r2SCAN run on Na6VH8 (Fm-3m) finished: first-neighbor distance r(V–H) = 1.90 Å, first-neighbor distance r(Na–H) = 2.33 Å
r²SCAN+rVV10 run on C4H8Cl2O2Sn (#14) finished: first-neighbor distance r(H–C) = 1.09 Å, first-neighbor distance r(C–O) = 1.25 Å, first-neighbor distance r(C–Cl) = 1.77 Å, first-neighbor distance r(Sn–C) = 2.11 Å, first-neighbor distance r(Sn–Cl) = 2.39 Å
r2SCAN run on Li4FeH6 (Im-3m) finished: first-neighbor distance r(Fe–H) = 1.60 Å, first-neighbor distance r(Li–H) = 2.03 Å
r2SCAN run on Al3RuCo2 (#123) finished: first-neighbor distance r(Co–Al) = 2.47 Å, first-neighbor distance r(Ru–Al) = 2.54 Å